DFT results

With r2SCAN, we obtain for orthorhombic HfFe6Ga6 (space group #71) a N(EF) including spin-orbit coupling of 0.38 per eV per atom.
With r2SCAN, we obtain for tetragonal Rh2IrAl3 (space group #123) a N(EF) including spin-orbit coupling of 0.21 per eV per atom and a SOC-corrected cohesive energy of 5.73 eV per atom.
Calculations on tetragonal Hf4NiP (space group #124) with r2SCAN yield a N(EF) including spin-orbit coupling of 0.76 per eV per atom and a SOC-corrected cohesive energy of 6.02 eV per atom.
Calculations on orthorhombic Mo12PtSi3 (space group #47) with r2SCAN yield a N(EF) including spin-orbit coupling of 0.45 per eV per atom.
Calculations on trigonal ordered Ba0.5Sr0.5CuSb (space group #164) with r2SCAN+rVV10 yield a N(EF) including spin-orbit coupling of 0.08 per eV per atom.
With r2SCAN, we obtain for hexagonal Sr2IrAl3 (space group #194) a N(EF) including spin-orbit coupling of 0.48 per eV per atom.
Calculations on cubic PuOs2 (space group #227) with r2SCAN yield a N(EF) including spin-orbit coupling of 1.48 per eV per atom.
Calculations on Mg2Pd4Sn3 (space group C2/m) with r2SCAN yield a N(EF) including spin-orbit coupling of 0.34 per eV per atom.
With r2SCAN, we obtain for monoclinic Ag5Au4Al2 (space group #10) a N(EF) including spin-orbit coupling of 0.26 per eV per atom.
With r2SCAN, we obtain for rhombohedral SrAu2Zn (space group #166) a N(EF) including spin-orbit coupling of 0.39 per eV per atom.
Calculations on monoclinic LaIrSi (space group #14) with r2SCAN yield a N(EF) including spin-orbit coupling of 0.33 per eV per atom and a SOC-corrected cohesive energy of 6.00 eV per atom.
With r2SCAN+rVV10, we obtain for monoclinic K2U2TiSe6 (space group #12) a N(EF) including spin-orbit coupling of 0.23 per eV per atom.